Simulation summary

GaYN [P4/nmm] by r2SCAN meta-GGA -> ΔEf -1.17 eV atom⁻¹